Calculated properties

Q: What does r²SCAN+rVV10 give for the cubic ZrO<sub>2</sub>(110)/OsP<sub>2</sub>(010) interface?
A: The work of separation W<sub>sep</sub> is 1.40 J/m2, the d<sub>min</sub> (film–substrate) is 1.59 angstrom and the interfacial dipole is -2.41 eV.

Task: estimate the LDA result for Sc3CoAl3Sn2 (space group P-62m).
Answer: average DOS within approximately ±0.2 eV of the Fermi level 0.386 states/eV per atom

Q: What does r²SCAN+rVV10 give for triclinic CH<sub>3</sub>NH<sub>3</sub>C<sub>4</sub>H<sub>5</sub>O<sub>6</sub> (space group P1)?
A: The electron density-of-states effective mass is 10 m₀, the N<sub>C</sub> (300 K) is 8.5e+20 cm^-3, the splitting between the lowest and second-lowest conduction bands is 0.73 eV, the effective mass (holes) is 7.1 m₀, the valence band DOS mass is 7.1 m₀ and the valence band effective density of states N<sub>v</sub> at 300 K is 4.7e+20 cm^-3.

Task: estimate the r2SCAN result for hexagonal gadolinium scandium oxide (space group P6<sub>3</sub>/mmc).
Answer: average spin moment m<sub>s</sub> per Gd site including the moments it induces 7 μB